{"formula": "Ba2MgC6O6N6", "sg": "R-3", "case": "N vacancy", "xc": "r2SCAN with HSE06 band edges", "remark": "further charges may be stable", "ZPL position for hole capture by a center of charge 0 [eV]": 3.02, "structural relaxation energy after a defect of charge 0 captures a hole [eV]": 1.06, "average phonon energy for hole capture in charge state 0 [meV]": 123, "classical NMP hole-capture barrier (initial charge state 0) [eV]": 0.90, "photoluminescence peak energy for radiative recombination of a valence-band hole with the defect in charge state 0 [eV]": 1.96, "free-to-bound emission linewidth at 300 K (hole capture in charge state 0) [eV]": 0.86}
{"formula": "Cu4PdCa5", "sg": "P4/mmm, tetragonal", "xc": "PBEsol", "minimum optical phonon frequency ω_min at the Γ point (imaginary modes negative) [cm-1]": 42.89}
{"formula": "Ba4MnSn3O12", "sg": "Im-3m", "xc": "r2SCAN+U", "square root of the per-axis mean-square displacement (MSD) of Ba at 0 K [Å]": 0.034, "square root of the per-axis mean-square displacement (MSD) of Mn at 0 K [Å]": 0.035, "square root of the per-axis mean-square displacement (MSD) of Sn at 0 K [Å]": 0.028, "square root of the per-axis mean-square displacement (MSD) of O at 0 K [Å]": 0.059}
{"formula": "AlSiO3", "sg": "P-31m", "case": "-2% uniaxial strain along [1-100]", "xc": "HSE06", "mean transverse normal strain [%]": 0.471}
{"formula": "TlCo13La6", "sg": "I4/mcm, tetragonal", "xc": "r2SCAN", "μ_0M [T]": 0.63, "spin polarisation P(E_F) [%]": -22}
{"formula": "MgCa2Se3", "sg": "Immm, orthorhombic", "xc": "r2SCAN", "formation energy per atom [eV atom⁻¹]": -2.00}
{"formula": "BiLaTe", "sg": "Pnma, orthorhombic", "xc": "HSE06", "computed direct band gap [eV]": 0.75, "computed E_g^SOC [eV]": 0.30, "computed E_g^dir (with SOC) [eV]": 0.50}
{"formula": "InZrHf2C", "sg": "P4/mmm, tetragonal", "xc": "r2SCAN", "formation energy per atom [eV atom⁻¹]": -0.58}